First-principles data

At the r2SCAN, intrinsic part, bands filled at 300 K level, V2WCr (Immm, No. 71) shows a SHC for spin along the spin-current direction (r2SCAN) of 130 ħ/e S/cm and a spin-Hall conductivity (SHC) at the r²SCAN level of -210 ħ/e S/cm.